{"formula": "tetragonal LaRuGeH", "sg": "P4/nmm", "xc": "r²SCAN", "cell volume (Z = 2) [Å³]": 138.7}
{"formula": "trigonal Hf2FePd9", "sg": "P-3m1", "xc": "HSE", "remark": "not the ground state", "unit-cell volume [Å³]": 184.7, "number of formula units Z": 1}
{"formula": "tetragonal TcAlSi", "sg": "P4/nmm", "xc": "r²SCAN", "unit cell volume (Z = 2) [Å³]": 80.34}
{"formula": "cubic Cs2CuYBr6", "sg": "Fm-3m", "xc": "GGA-PBEsol", "unit-cell volume [Å³]": 1261, "number of formula units Z": 4}
{"formula": "Pb2MgSSe2", "sg": "Immm", "xc": "MACE-MPA-0 (machine-learned potential)", "unit cell volume (12 atoms) [Å³]": 317.0, "volume per atom [Å³]": 26.42}
{"formula": "orthorhombic LiSnO(OH)", "sg": "Pmn2_1", "xc": "optB86b-vdW", "unit cell volume (Z = 2) [Å³]": 124.2, "volume per atom [Å³]": 12.42}
{"formula": "tetragonal YNi2Zn4", "sg": "I4/mmm", "xc": "SCAN+rVV10", "unit-cell volume [Å³]": 197.9, "number of atoms in the cell": 14}
{"formula": "rhombohedral Ag2TeCl6", "sg": "R-3", "xc": "r2SCAN+rVV10", "unit cell volume (hexagonal axes) [Å³]": 673.4, "number of atoms in the cell": 27, "volume per atom [Å³]": 24.94}
{"formula": "tetragonal Pd6CoSi7", "sg": "P4/mmm", "xc": "GGA-PBEsol", "cell volume (Z = 1) [Å³]": 186.2, "volume per atom [Å³]": 13.30}
{"formula": "monoclinic Na8Tl2ClF7Br2", "sg": "Pm", "xc": "PET-MAD-S 1.6 (machine-learned potential)", "unit-cell volume [Å³]": 359.1, "number of atoms in the cell": 20}
{"formula": "orthorhombic WZrTe4", "sg": "Cmm2", "xc": "r2SCAN+rVV10", "unit cell volume (12 atoms) [Å³]": 342.1, "volume per atom [Å³]": 28.51}
{"formula": "hexagonal BaAuBi", "sg": "P6_3/mmc", "xc": "GGA-PBEsol", "cell volume V (6 atoms) [Å³]": 189.7}